Computed values

We ran r²SCAN on RhPd$_{3}$Pt$_{4}$ (Immm) and found that its zz component of the Rh electric-field-gradient tensor in its principal axis system is 6.63 ×10²¹ V/m² and its (V$_{xx}$ − V$_{yy}$)/V$_{zz}$ at the Rh site is 0.39.
When Ni$_{6}$RhIr (P-6m2) is calculated with r²SCAN, the zz component of the Rh electric-field-gradient tensor in its principal axis system is 0.92 ×10²¹ V/m² and the (V$_{xx}$ − V$_{yy}$)/V$_{zz}$ at the Rh site is 0.00.
When SrBi$_{2}$O$_{3}$(TeO$_{3}$) (R3) is calculated with r²SCAN, the zz component of the Sr electric-field-gradient tensor in its principal axis system is -0.54 ×10²¹ V/m², the (V$_{xx}$ − V$_{yy}$)/V$_{zz}$ at the Sr site is 0.00, the Sr quadrupolar coupling constant C$_{Q}$ (absolute value) is 4.02 MHz, the position of the highest-frequency peak in the strontium NQR spectrum is 0.670 MHz, the zz component of the Te electric-field-gradient tensor in its principal axis system is -51.4 ×10²¹ V/m² and the (V$_{xx}$ − V$_{yy}$)/V$_{zz}$ at the Te site is 0.00.
When MnSO4·5H2O (P-1) is calculated with r2SCAN+U+rVV10, the zz component of the S electric-field-gradient tensor in its principal axis system is 0.67 ×10²¹ V/m², the (V$_{xx}$ − V$_{yy}$)/V$_{zz}$ at the S site is 0.91, the S quadrupolar coupling constant C$_{Q}$ (absolute value) is 1.12 MHz and the position of the highest-frequency peak in the sulfur NQR spectrum is 0.633 MHz.
We ran r2SCAN+rVV10 on KAgAmTe$_{3}$ (Cmcm) and found that its zz component of the K electric-field-gradient tensor in its principal axis system is -0.18 ×10²¹ V/m², its (V$_{xx}$ − V$_{yy}$)/V$_{zz}$ at the K site is 0.34, its K quadrupolar coupling constant C$_{Q}$ (absolute value) is 0.257 MHz, its position of the highest-frequency peak in the potassium NQR spectrum is 0.131 MHz, its zz component of the Ag electric-field-gradient tensor in its principal axis system is -0.92 ×10²¹ V/m² and its (V$_{xx}$ − V$_{yy}$)/V$_{zz}$ at the Ag site is 0.92.
When Au$_{3}$HfTe$_{4}$ (P-43m) is calculated with r2SCAN+rVV10, the zz component of the Hf electric-field-gradient tensor in its principal axis system is 0.00 ×10²¹ V/m², the zz component of the Te electric-field-gradient tensor in its principal axis system is -22.7 ×10²¹ V/m² and the (V$_{xx}$ − V$_{yy}$)/V$_{zz}$ at the Te site is 0.00.
When SrCaNiGa (R3m) is calculated with r2SCAN+rVV10, the zz component of the Sr electric-field-gradient tensor in its principal axis system is -2.46 ×10²¹ V/m², the (V$_{xx}$ − V$_{yy}$)/V$_{zz}$ at the Sr site is 0.00, the Sr quadrupolar coupling constant C$_{Q}$ (absolute value) is 18.1 MHz, the position of the highest-frequency peak in the strontium NQR spectrum is 3.02 MHz, the zz component of the Ca electric-field-gradient tensor in its principal axis system is 0.22 ×10²¹ V/m² and the (V$_{xx}$ − V$_{yy}$)/V$_{zz}$ at the Ca site is 0.00.
We ran r²SCAN on Ni(IO3)2 (P21) and found that its zz component of the Ni electric-field-gradient tensor in its principal axis system is 0.71 ×10²¹ V/m², its (V$_{xx}$ − V$_{yy}$)/V$_{zz}$ at the Ni site is 0.28, its Ni quadrupolar coupling constant C$_{Q}$ (absolute value) is 2.78 MHz and its position of the highest-frequency peak in the nickel NQR spectrum is 1.41 MHz.
We ran r²SCAN on V$_{5}$Cr$_{4}$Mn (P4/mmm) and found that its zz component of the Mn electric-field-gradient tensor in its principal axis system is -1.75 ×10²¹ V/m², its (V$_{xx}$ − V$_{yy}$)/V$_{zz}$ at the Mn site is 0.00, its Mn quadrupolar coupling constant C$_{Q}$ (absolute value) is 13.9 MHz and its position of the highest-frequency peak in the manganese NQR spectrum is 4.18 MHz.
We ran r2SCAN+U on K$_{2}$WCl$_{2}$F$_{4}$ (C2/m) and found that its zz component of the Cl electric-field-gradient tensor in its principal axis system is 12.5 ×10²¹ V/m², its (V$_{xx}$ − V$_{yy}$)/V$_{zz}$ at the Cl site is 0.04, its Cl quadrupolar coupling constant C$_{Q}$ (absolute value) is 24.6 MHz, its position of the highest-frequency peak in the chlorine NQR spectrum is 12.3 MHz, its zz component of the F electric-field-gradient tensor in its principal axis system is 8.00 ×10²¹ V/m² and its (V$_{xx}$ − V$_{yy}$)/V$_{zz}$ at the F site is 0.65.
We ran r²SCAN on NaIn(TeO$_{3}$)$_{2}$ (Pbca) and found that its zz component of the Na electric-field-gradient tensor in its principal axis system is -0.92 ×10²¹ V/m², its (V$_{xx}$ − V$_{yy}$)/V$_{zz}$ at the Na site is 0.72, its Na quadrupolar coupling constant C$_{Q}$ (absolute value) is 2.31 MHz, its position of the highest-frequency peak in the sodium NQR spectrum is 1.25 MHz, its zz component of the In electric-field-gradient tensor in its principal axis system is 3.23 ×10²¹ V/m² and its (V$_{xx}$ − V$_{yy}$)/V$_{zz}$ at the In site is 0.66.
We ran r2SCAN+rVV10 on In7AlAs8 (F-43m) and found that its zz component of the Al electric-field-gradient tensor in its principal axis system is 0.00 ×10²¹ V/m².
When C$_{7}$H$_{6}$CuIN$_{4}$ (P-1) is calculated with r2SCAN+rVV10, the zz component of the Cu electric-field-gradient tensor in its principal axis system is -7.50 ×10²¹ V/m², the (V$_{xx}$ − V$_{yy}$)/V$_{zz}$ at the Cu site is 0.50, the Cu quadrupolar coupling constant C$_{Q}$ (absolute value) is 39.9 MHz, the position of the highest-frequency peak in the copper NQR spectrum is 20.8 MHz, the zz component of the I electric-field-gradient tensor in its principal axis system is 26.2 ×10²¹ V/m² and the (V$_{xx}$ − V$_{yy}$)/V$_{zz}$ at the I site is 0.40.
We ran r²SCAN on SrZn$_{2}$P$_{2}$ (P-3m1) and found that its zz component of the Sr electric-field-gradient tensor in its principal axis system is -1.58 ×10²¹ V/m², its (V$_{xx}$ − V$_{yy}$)/V$_{zz}$ at the Sr site is 0.00, its Sr quadrupolar coupling constant C$_{Q}$ (absolute value) is 11.6 MHz, its position of the highest-frequency peak in the strontium NQR spectrum is 1.94 MHz, its zz component of the Zn electric-field-gradient tensor in its principal axis system is 1.28 ×10²¹ V/m² and its (V$_{xx}$ − V$_{yy}$)/V$_{zz}$ at the Zn site is 0.00.
We ran r2SCAN+rVV10 on PdSe2S4Cl2 (P-1) and found that its zz component of the Se electric-field-gradient tensor in its principal axis system is -41.1 ×10²¹ V/m², its (V$_{xx}$ − V$_{yy}$)/V$_{zz}$ at the Se site is 0.26, its zz component of the Cl electric-field-gradient tensor in its principal axis system is 18.8 ×10²¹ V/m², its (V$_{xx}$ − V$_{yy}$)/V$_{zz}$ at the Cl site is 0.13, its Cl quadrupolar coupling constant C$_{Q}$ (absolute value) is 37.1 MHz and its position of the highest-frequency peak in the chlorine NQR spectrum is 18.6 MHz.
We ran r²SCAN on TaMoFe (P4/nmm) and found that its zz component of the Ta electric-field-gradient tensor in its principal axis system is 2.67 ×10²¹ V/m², its (V$_{xx}$ − V$_{yy}$)/V$_{zz}$ at the Ta site is 0.00, its Ta quadrupolar coupling constant C$_{Q}$ (absolute value) is 205 MHz, its position of the highest-frequency peak in the tantalum NQR spectrum is 43.9 MHz, its zz component of the Mo electric-field-gradient tensor in its principal axis system is 0.60 ×10²¹ V/m² and its (V$_{xx}$ − V$_{yy}$)/V$_{zz}$ at the Mo site is 0.00.
When LiFeHP$_{2}$O$_{7}$ (P-1) is calculated with r2SCAN+U, the zz component of the Li electric-field-gradient tensor in its principal axis system is -0.13 ×10²¹ V/m², the (V$_{xx}$ − V$_{yy}$)/V$_{zz}$ at the Li site is 0.26, the Li quadrupolar coupling constant C$_{Q}$ (absolute value) is 0.126 MHz, the position of the highest-frequency peak in the lithium NQR spectrum is 0.064 MHz, the zz component of the Fe electric-field-gradient tensor in its principal axis system is 15.0 ×10²¹ V/m² and the (V$_{xx}$ − V$_{yy}$)/V$_{zz}$ at the Fe site is 0.33.
When Sr$_{2}$PdPt$_{4}$Ge$_{3}$ (P-4m2) is calculated with r²SCAN, the zz component of the Sr electric-field-gradient tensor in its principal axis system is 1.75 ×10²¹ V/m², the (V$_{xx}$ − V$_{yy}$)/V$_{zz}$ at the Sr site is 0.28, the Sr quadrupolar coupling constant C$_{Q}$ (absolute value) is 12.9 MHz, the position of the highest-frequency peak in the strontium NQR spectrum is 2.13 MHz, the zz component of the Pd electric-field-gradient tensor in its principal axis system is -1.16 ×10²¹ V/m² and the (V$_{xx}$ − V$_{yy}$)/V$_{zz}$ at the Pd site is 0.00.
When V$_{6}$CrRh (Cmmm) is calculated with r²SCAN, the zz component of the Cr electric-field-gradient tensor in its principal axis system is 3.80 ×10²¹ V/m², the (V$_{xx}$ − V$_{yy}$)/V$_{zz}$ at the Cr site is 0.22, the Cr quadrupolar coupling constant C$_{Q}$ (absolute value) is 13.8 MHz, the position of the highest-frequency peak in the chromium NQR spectrum is 6.96 MHz, the zz component of the Rh electric-field-gradient tensor in its principal axis system is -2.96 ×10²¹ V/m² and the (V$_{xx}$ − V$_{yy}$)/V$_{zz}$ at the Rh site is 0.88.
We ran r²SCAN on MgZrNi$_{2}$Sb$_{2}$ (I-42d) and found that its zz component of the Mg electric-field-gradient tensor in its principal axis system is -0.018 ×10²¹ V/m², its (V$_{xx}$ − V$_{yy}$)/V$_{zz}$ at the Mg site is 0.00, its Mg quadrupolar coupling constant C$_{Q}$ (absolute value) is 0.088 MHz, its position of the highest-frequency peak in the magnesium NQR spectrum is 0.026 MHz, its zz component of the Zr electric-field-gradient tensor in its principal axis system is 0.187 ×10²¹ V/m² and its (V$_{xx}$ − V$_{yy}$)/V$_{zz}$ at the Zr site is 0.00.
When Sr$_{2}$RhIrZn$_{6}$ (R-3m) is calculated with r²SCAN, the zz component of the Zn electric-field-gradient tensor in its principal axis system is -13.3 ×10²¹ V/m², the (V$_{xx}$ − V$_{yy}$)/V$_{zz}$ at the Zn site is 0.04, the Zn quadrupolar coupling constant C$_{Q}$ (absolute value) is 39.3 MHz and the position of the highest-frequency peak in the zinc NQR spectrum is 11.8 MHz.
When HfRuAl$_{3}$ (Pm-3m) is calculated with r²SCAN, the zz component of the Hf electric-field-gradient tensor in its principal axis system is 28.8 ×10²¹ V/m², the (V$_{xx}$ − V$_{yy}$)/V$_{zz}$ at the Hf site is 0.00, the Hf quadrupolar coupling constant C$_{Q}$ (absolute value) is 2348 MHz, the position of the highest-frequency peak in the hafnium NQR spectrum is 503 MHz, the zz component of the Ru electric-field-gradient tensor in its principal axis system is 2.79 ×10²¹ V/m² and the (V$_{xx}$ − V$_{yy}$)/V$_{zz}$ at the Ru site is 0.00.
We ran r2SCAN+U on Ba$_{8}$Y$_{4}$CuW$_{3}$O$_{24}$ (I4/mmm) and found that its zz component of the Ba electric-field-gradient tensor in its principal axis system is -4.49 ×10²¹ V/m², its (V$_{xx}$ − V$_{yy}$)/V$_{zz}$ at the Ba site is 0.22, its Ba quadrupolar coupling constant C$_{Q}$ (absolute value) is 25.6 MHz, its position of the highest-frequency peak in the barium NQR spectrum is 12.9 MHz, its zz component of the Cu electric-field-gradient tensor in its principal axis system is -21.8 ×10²¹ V/m² and its (V$_{xx}$ − V$_{yy}$)/V$_{zz}$ at the Cu site is 0.00.
We ran r2SCAN+rVV10 on Fr$_{6}$H$_{5}$Br (C2/m) and found that its zz component of the Br electric-field-gradient tensor in its principal axis system is -0.44 ×10²¹ V/m², its (V$_{xx}$ − V$_{yy}$)/V$_{zz}$ at the Br site is 0.65, its Br quadrupolar coupling constant C$_{Q}$ (absolute value) is 3.29 MHz and its position of the highest-frequency peak in the bromine NQR spectrum is 1.76 MHz.
When Sm$_{3}$SbO$_{7}$ (Cmcm) is calculated with r²SCAN, the zz component of the Sb electric-field-gradient tensor in its principal axis system is 14.0 ×10²¹ V/m², the (V$_{xx}$ − V$_{yy}$)/V$_{zz}$ at the Sb site is 0.31, the Sb quadrupolar coupling constant C$_{Q}$ (absolute value) is 184 MHz and the position of the highest-frequency peak in the antimony NQR spectrum is 54.3 MHz.
When Cs$_{3}$NaAg$_{2}$As$_{2}$ (Pm) is calculated with r2SCAN+rVV10, the zz component of the Na electric-field-gradient tensor in its principal axis system is 1.23 ×10²¹ V/m², the (V$_{xx}$ − V$_{yy}$)/V$_{zz}$ at the Na site is 0.47, the Na quadrupolar coupling constant C$_{Q}$ (absolute value) is 3.10 MHz, the position of the highest-frequency peak in the sodium NQR spectrum is 1.61 MHz, the zz component of the Ag electric-field-gradient tensor in its principal axis system is -20.6 ×10²¹ V/m² and the (V$_{xx}$ − V$_{yy}$)/V$_{zz}$ at the Ag site is 0.21.
When Tb-AV-22 (K3TbSi3O8(OH)2) is calculated with r²SCAN, the zz component of the H electric-field-gradient tensor in its principal axis system is 2.65 ×10²¹ V/m², the (V$_{xx}$ − V$_{yy}$)/V$_{zz}$ at the H site is 0.07, the H quadrupolar coupling constant C$_{Q}$ (absolute value) is 0.183 MHz and the position of the highest-frequency peak in the hydrogen NQR spectrum is 0.141 MHz.
When La$_{2}$IrPdP$_{2}$O$_{2}$ (P-4m2) is calculated with r²SCAN, the zz component of the La electric-field-gradient tensor in its principal axis system is 5.98 ×10²¹ V/m², the (V$_{xx}$ − V$_{yy}$)/V$_{zz}$ at the La site is 0.34, the La quadrupolar coupling constant C$_{Q}$ (absolute value) is 29.8 MHz, the position of the highest-frequency peak in the lanthanum NQR spectrum is 6.31 MHz, the zz component of the P electric-field-gradient tensor in its principal axis system is -1.90 ×10²¹ V/m² and the (V$_{xx}$ − V$_{yy}$)/V$_{zz}$ at the P site is 0.77.
When TlCu4Se3 (P4/mmm) is calculated with r²SCAN, the zz component of the Tl electric-field-gradient tensor in its principal axis system is 1.62 ×10²¹ V/m², the (V$_{xx}$ − V$_{yy}$)/V$_{zz}$ at the Tl site is 0.00, the zz component of the Cu electric-field-gradient tensor in its principal axis system is -2.77 ×10²¹ V/m², the (V$_{xx}$ − V$_{yy}$)/V$_{zz}$ at the Cu site is 0.03, the Cu quadrupolar coupling constant C$_{Q}$ (absolute value) is 14.8 MHz and the position of the highest-frequency peak in the copper NQR spectrum is 7.38 MHz.
We ran r2SCAN+rVV10 on PtBi$_{2}$Te (R-3m) and found that its zz component of the Bi electric-field-gradient tensor in its principal axis system is 17.3 ×10²¹ V/m², its (V$_{xx}$ − V$_{yy}$)/V$_{zz}$ at the Bi site is 0.00, its Bi quadrupolar coupling constant C$_{Q}$ (absolute value) is 177 MHz, its position of the highest-frequency peak in the bismuth NQR spectrum is 29.4 MHz, its zz component of the Te electric-field-gradient tensor in its principal axis system is 9.07 ×10²¹ V/m² and its (V$_{xx}$ − V$_{yy}$)/V$_{zz}$ at the Te site is 0.00.
We ran r²SCAN on CsOsRhP$_{2}$ (I-4m2) and found that its zz component of the Cs electric-field-gradient tensor in its principal axis system is -10.1 ×10²¹ V/m², its (V$_{xx}$ − V$_{yy}$)/V$_{zz}$ at the Cs site is 0.00, its Cs quadrupolar coupling constant C$_{Q}$ (absolute value) is 0.834 MHz, its position of the highest-frequency peak in the cesium NQR spectrum is 0.179 MHz, its zz component of the Rh electric-field-gradient tensor in its principal axis system is 6.14 ×10²¹ V/m² and its (V$_{xx}$ − V$_{yy}$)/V$_{zz}$ at the Rh site is 0.00.
We ran r²SCAN on Ta$_{2}$CoAu (P4mm) and found that its zz component of the Co electric-field-gradient tensor in its principal axis system is -10.4 ×10²¹ V/m², its (V$_{xx}$ − V$_{yy}$)/V$_{zz}$ at the Co site is 0.00, its Co quadrupolar coupling constant C$_{Q}$ (absolute value) is 106 MHz and its position of the highest-frequency peak in the cobalt NQR spectrum is 22.6 MHz.